orthorhombic intermetallic Ba2Zn3In5 (#72), (321) surface / r²SCAN / γ_surf 0.7 J/m^2
4H-SiC, Ti_i diffusion, q = +2, unpaired electrons: 2 / HSE / migration barrier within the (0 0 1) plane 3.03 eV